DFT results

| formula | space group | functional | remark | result |
|---|---|---|---|---|
| Ba$_3$Ti$_2$VO$_9$ | C2/m | r²SCAN+U | - | elastic modulus c$_{11}$ 303 GPa; elastic modulus c$_{12}$ 83.2 GPa; elastic modulus c$_{13}$ 68.7 GPa; elastic modulus c$_{22}$ 321 GPa; elastic modulus c$_{23}$ 74.0 GPa; elastic modulus c$_{33}$ 325 GPa |
| HfTi2Ni3PdAs4 | Pm | r2SCAN meta-GGA | - | elastic modulus c$_{44}$ 74.5 GPa; elastic modulus c$_{55}$ 58.5 GPa; elastic modulus c$_{66}$ 70.3 GPa; elastic modulus c$_{15}$ 2.0 GPa; elastic modulus c$_{25}$ 3.7 GPa; elastic modulus c$_{35}$ 4.4 GPa |
| Ca$_7$HfN$_6$ | Ibam | r2SCAN meta-GGA | - | elastic modulus c$_{11}$ 189 GPa; elastic modulus c$_{12}$ 42.6 GPa; elastic modulus c$_{13}$ 49.9 GPa; elastic modulus c$_{22}$ 178 GPa; elastic modulus c$_{23}$ 62.8 GPa; elastic modulus c$_{33}$ 108 GPa |
| orthorhombic PdGe | - | r2SCAN meta-GGA | - | elastic modulus c$_{44}$ 63.2 GPa; elastic modulus c$_{55}$ 84.2 GPa; elastic modulus c$_{66}$ 75.3 GPa |
| MoFe$_6$Al$_5$ | Immm | r2SCAN meta-GGA | - | elastic modulus c$_{11}$ 272 GPa; elastic modulus c$_{12}$ 82.6 GPa; elastic modulus c$_{13}$ 6.7 GPa; elastic modulus c$_{22}$ 236 GPa; elastic modulus c$_{23}$ 88.1 GPa; elastic modulus c$_{33}$ 248 GPa |
| La$_3$Mg$_3$PdPt$_2$ | P-62m | r2SCAN meta-GGA | - | elastic modulus c$_{11}$ 94.1 GPa; elastic modulus c$_{12}$ 50.8 GPa; elastic modulus c$_{13}$ 62.5 GPa; elastic modulus c$_{33}$ 107 GPa; elastic modulus c$_{44}$ 32.2 GPa |
| CoInGa2 | Cmcm | r2SCAN meta-GGA | - | elastic modulus c$_{11}$ 110 GPa; elastic modulus c$_{12}$ 86.6 GPa; elastic modulus c$_{13}$ 92.1 GPa; elastic modulus c$_{22}$ 200 GPa; elastic modulus c$_{23}$ 42.1 GPa; elastic modulus c$_{33}$ 172 GPa |
| CrWLa₂C₃ | No. 8 | r2SCAN meta-GGA | - | elastic modulus c$_{44}$ 76.6 GPa; elastic modulus c$_{55}$ 61.3 GPa; elastic modulus c$_{66}$ 86.8 GPa; elastic modulus c$_{15}$ -14.0 GPa; elastic modulus c$_{25}$ -2.1 GPa; elastic modulus c$_{35}$ 22.8 GPa |
| RbNd$_2$CuS$_4$ | Cmcm | r2SCAN meta-GGA | - | elastic modulus c$_{11}$ 108 GPa; elastic modulus c$_{12}$ 33.7 GPa; elastic modulus c$_{13}$ 24.2 GPa; elastic modulus c$_{22}$ 79.0 GPa; elastic modulus c$_{23}$ 38.9 GPa; elastic modulus c$_{33}$ 96.9 GPa |
| SrMgAu | Pnma | r2SCAN meta-GGA | - | elastic modulus c$_{44}$ 25.7 GPa; elastic modulus c$_{55}$ 16.2 GPa; elastic modulus c$_{66}$ 23.5 GPa |
| LaSc2Ir2 | I4/mmm | r2SCAN meta-GGA | elastically unstable | elastic modulus c$_{11}$ 143 GPa; elastic modulus c$_{12}$ 85.2 GPa; elastic modulus c$_{13}$ 91.2 GPa; elastic modulus c$_{33}$ 186 GPa; elastic modulus c$_{44}$ -8.3 GPa; elastic modulus c$_{66}$ 44.2 GPa |
| Zn$_2$TiO$_4$ | Imma | r2SCAN meta-GGA | - | elastic modulus c$_{44}$ 84.5 GPa; elastic modulus c$_{55}$ 79.7 GPa; elastic modulus c$_{66}$ 39.2 GPa |
| LaIr$_2$Ga$_2$ | I4/mmm | r2SCAN meta-GGA | - | elastic modulus c$_{11}$ 210 GPa; elastic modulus c$_{12}$ 100 GPa; elastic modulus c$_{13}$ 87.1 GPa; elastic modulus c$_{33}$ 184 GPa; elastic modulus c$_{44}$ 58.1 GPa; elastic modulus c$_{66}$ 79.0 GPa |
| HgCd3S4 | Pmn21 | r²SCAN+rVV10 | - | elastic modulus c$_{11}$ 83.7 GPa; elastic modulus c$_{12}$ 55.0 GPa; elastic modulus c$_{13}$ 47.8 GPa; elastic modulus c$_{22}$ 83.6 GPa; elastic modulus c$_{23}$ 47.8 GPa; elastic modulus c$_{33}$ 94.4 GPa |
| Ca$_5$GeSe$_6$ | C2/m | r²SCAN+rVV10 | - | elastic modulus c$_{44}$ 46.3 GPa; elastic modulus c$_{55}$ 46.2 GPa; elastic modulus c$_{66}$ 36.9 GPa; elastic modulus c$_{15}$ -13.2 GPa; elastic modulus c$_{25}$ 13.0 GPa; elastic modulus c$_{35}$ 0.0 GPa |
| RhYF₇ | No. 14 | r2SCAN meta-GGA | - | elastic modulus c$_{46}$ -21.4 GPa |